Simulation summary

With DFT-r2SCAN, we obtain for orthorhombic Cr2MnCo (Pmmm, #47) a colour parameter L* of 78, a colour parameter a* of 0.00, a CIE 1976 b* coordinate of -3 and a CIELAB chroma of 3.
With DFT-r2SCAN, we obtain for tetragonal Zr3Ru2Au (P4/mmm, #123) a colour parameter L* of 76, a colour parameter a* of 3, a CIE 1976 b* coordinate of 6 and a CIELAB chroma of 6.
Calculations on monoclinic ordered Ag2Ga2.5Al0.5 (P2/m, #10) with DFT-r2SCAN yield a colour parameter L* of 91, a colour parameter a* of 1, a CIE 1976 b* coordinate of 2 and a CIELAB chroma of 2.
With DFT-r2SCAN, we obtain for cubic YScAgIn (F-43m, #216) a colour parameter L* of 71, a colour parameter a* of 3, a CIE 1976 b* coordinate of 3 and a CIELAB chroma of 4.
Calculations on tetragonal Sr2Ni3PtSb4 (P-4m2, #115) with DFT-r2SCAN yield a colour parameter L* of 70, a colour parameter a* of 4, a CIE 1976 b* coordinate of 7 and a CIELAB chroma of 8.
Calculations on monoclinic Sr2RhAg2 (C2/m, #12) with DFT-r2SCAN yield a colour parameter L* of 76, a colour parameter a* of 0.00, a CIE 1976 b* coordinate of 1 and a CIELAB chroma of 1.
Calculations on Mg3Ir2Ga9 (Immm) with DFT-r2SCAN yield a colour parameter L* of 81, a colour parameter a* of 1, a CIE 1976 b* coordinate of 0.00 and a CIELAB chroma of 1.
Calculations on ZrCoCuIn (F-43m) with DFT-r2SCAN yield a colour parameter L* of 73, a colour parameter a* of -1, a CIE 1976 b* coordinate of 4 and a CIELAB chroma of 4.
With DFT-r2SCAN, we obtain for orthorhombic NiAuIn2 (Imm2, #44) a colour parameter L* of 80, a colour parameter a* of -2, a CIE 1976 b* coordinate of 3 and a CIELAB chroma of 3.
Calculations on tetragonal HfRhCu2 (I4/mmm, #139) with DFT-r2SCAN yield a colour parameter L* of 76, a colour parameter a* of 0.00, a CIE 1976 b* coordinate of -3 and a CIELAB chroma of 3.
With DFT-r2SCAN, we obtain for cubic ScMnRh2 (Fm-3m, #225) a colour parameter L* of 78, a colour parameter a* of 5, a CIE 1976 b* coordinate of 7 and a CIELAB chroma of 9.
Calculations on orthorhombic BaCa5Zn6 (Cmmm, #65) with DFT-r2SCAN yield a colour parameter L* of 81, a colour parameter a* of -2, a CIE 1976 b* coordinate of 0.00 and a CIELAB chroma of 2.
With DFT-r2SCAN, we obtain for orthorhombic YPd3Au4 (Immm, #71) a colour parameter L* of 77, a colour parameter a* of -1, a CIE 1976 b* coordinate of -1 and a CIELAB chroma of 1.
Calculations on tetragonal BaPt2Au4 (I4/mmm, #139) with DFT-r2SCAN yield a colour parameter L* of 76, a colour parameter a* of 3, a CIE 1976 b* coordinate of 1 and a CIELAB chroma of 3.
Calculations on cubic NiCuAuZn (F-43m, #216) with DFT-r2SCAN yield a colour parameter L* of 81, a colour parameter a* of -3, a CIE 1976 b* coordinate of 0.00 and a CIELAB chroma of 3.
With DFT-r2SCAN, we obtain for cubic CoRuAlGe (F-43m, #216) a colour parameter L* of 75, a colour parameter a* of 1, a CIE 1976 b* coordinate of -1 and a CIELAB chroma of 1.
With DFT-r2SCAN, we obtain for tetragonal GaHfTe (P4/nmm, #129) a colour parameter L* of 66, a colour parameter a* of -1, a CIE 1976 b* coordinate of -6 and a CIELAB chroma of 6.
Calculations on tetragonal La5Bi4As (I4/mmm, #139) with r2SCAN+rVV10 yield a colour parameter L* of 67, a colour parameter a* of -1, a CIE 1976 b* coordinate of -1 and a CIELAB chroma of 2.
With DFT-r2SCAN, we obtain for orthorhombic Mg2ZrZn (Pmmm, #47) a colour parameter L* of 74, a colour parameter a* of 4, a CIE 1976 b* coordinate of 4 and a CIELAB chroma of 6.
With DFT-r2SCAN, we obtain for orthorhombic Zr2Co5B4 (Fmmm, #69) a colour parameter L* of 77, a colour parameter a* of 3, a CIE 1976 b* coordinate of 4 and a CIELAB chroma of 5.
With DFT-r2SCAN, we obtain for La3Ni3Zn (Cmcm) a colour parameter L* of 80, a colour parameter a* of -1, a CIE 1976 b* coordinate of -1 and a CIELAB chroma of 1.
With DFT-r2SCAN, we obtain for rhombohedral Mg2Pd4CuSb (R-3m, #166) a colour parameter L* of 78, a colour parameter a* of 1, a CIE 1976 b* coordinate of 12 and a CIELAB chroma of 12.
Calculations on PrCoAl4 (Pmma) with DFT-r2SCAN yield a colour parameter L* of 78, a colour parameter a* of 1, a CIE 1976 b* coordinate of 1 and a CIELAB chroma of 1.
Calculations on orthorhombic La2PdGe3 (Fmmm, #69) with DFT-r2SCAN yield a colour parameter L* of 74, a colour parameter a* of -1, a CIE 1976 b* coordinate of 2 and a CIELAB chroma of 2.